AgNCO (Cmcm)
functional: SCAN+rVV10
remark: doubtful: it relaxed to a cell whose proportions differ from the given one's by over 8%
unit cell volume (16 atoms): 226.7 Å³

BaAg<sub>2</sub>SnS<sub>4</sub> (I222, #23)
functional: HSEsol
unit cell volume: 390.6 Å³
number of formula units Z: 2
volume per atom: 24.41 Å³